Computed values

| Crystal | Space group | Functional | Magnetization M [Bohr magnetons per atom] |
|---|---|---|---|
| Rb2CaMg(BO3)2 | P-3m1 | HSE06 | 0.00 |
| Mo₂RuH₂ | P3m1 | r²SCAN | 0.00 |
| defect chalcopyrite HgGa2Te4 | I-4 | r²SCAN | 0.00 |
| potassium tellurate | Fd-3m | r²SCAN | 0.00 |
| Cr(SO₄)(OH) | C2/c | r²SCAN | 0.00 |
| Ti2NiIr | I4/mmm | r²SCAN | 0.00 |
| KMnAs | P4/nmm | r2SCAN+rVV10 | 0.00 |
| Na₂LiAlF₆ | Fm-3m | PBE | 0.00 |
| Fe₃TaO₆ | P1 | r2SCAN+U | 0.30 |
| silicon oxide phosphate | R-3 | r²SCAN | 0.00 |
| Be₂CrO₄H | R-3m | r2SCAN+rVV10 | 0.00 |
| TlPt₂Se₃ | P-3m1 | HSE06+D3 | 0.00 |